First-principles data

HfCuGe2 (P4/nmm) was studied in PET-OMAD-S (machine-learned potential), where its volume of the unit cell equals 126.6 Å³ and its number of formula units Z equals 2.
Within r2SCAN meta-GGA, Ba3O(CO4) (Pnma) is found to have a unit cell volume (Z = 4) of 573.8 Å³.
In4P3N (P-43m) was studied in PET-OMAD-S (machine-learned potential), where its unit cell volume equals 180.8 Å³ and its number of atoms in the cell equals 8.
AuIBr (P-1) was studied in optB86b-vdW, where its unit-cell volume (12 atoms) equals 384.0 Å³ and its volume per atom equals 32.00 Å³.
Within r2SCAN meta-GGA, Sr2Mn4Si3Ge (Amm2) (remark: doubtful: the cells may be in different spin or electronic states, so their differences needn't come from the stated change) is found to have a volume of the conventional unit cell of 398.2 Å³ and a number of formula units Z of 2.
LaMo2Si2C (P4/mmm) was studied in DFT (PBEsol), where its unit cell volume (6 atoms) equals 96.04 Å³.
Within r2SCAN meta-GGA, Y9Mg5Rh4 (P4/mmm) is found to have a volume of the conventional unit cell (Z = 1) of 444.2 Å³.
Within MACE-MPA-0 (machine-learned potential), TiNi2Al5 (I4/mmm) is found to have a unit-cell volume of 221.5 Å³ and a number of formula units Z of 2.